At the PBEsol level, Cs2TeBr3I3 (R3m, No. 160) shows a volume of the unit cell (hexagonal axes) of 1082 Å³ and a number of atoms in the cell of 27.
At the MACE-MPA-0 (machine-learned potential) level, W3Ti (R-3m, No. 166) shows a volume of the unit cell (hexagonal axes) of 192.2 Å³ and a number of atoms in the cell of 12.